rhombohedral C5Ti2WZr2 (No. 166), P = 16 GPa by CHGNet 0.3.0 (machine-learned potential) => volume 10.7 Å³ per atom
orthorhombic La3O12Ti4 (No. 38) by r2SCAN+U => calculated band gap 0.00 eV
orthorhombic As2Ba2Zn (No. 72), for T = 600 K by r2SCAN+rVV10 => median free path (heat carriers) 11 nm, median speed (heat carriers) 1.8 km/s, median lifetime (heat carriers) 5.1 ps
triclinic Hf2N4V (No. 2) by DFT (r2SCAN) (remark: the magnetic order is undecided) => largest atomic moment 0.68 μB, magnetisation 0.00 T, size of the spin polarisation at Fermi level 0.00 %, lead of parallel spins over the best other order -3 meV per magnetic atom
C10H8N2O4S (P-1) by r2SCAN+rVV10 => distance to the next valence band 0.26 eV
trigonal BaCa2Cl6 (No. 162) by r2SCAN+rVV10 => bulk modulus 27 GPa
monoclinic NS2V6 (No. 12) by DFT (r2SCAN) => field gradient Vzz (N) 0.99 ×10²¹ V/m², field gradient's asymmetry (N) 0.43, quadrupole coupling size (N) 0.488 MHz, highest NQR line (N) 0.419 MHz, field gradient Vzz (S) -2.04 ×10²¹ V/m², field gradient's asymmetry (S) 0.69
monoclinic Ca2S4SrY (No. 10) by DFT (r2SCAN) => interband ε2 (3 eV) 0.21, interband ε2 (5 eV) 4.2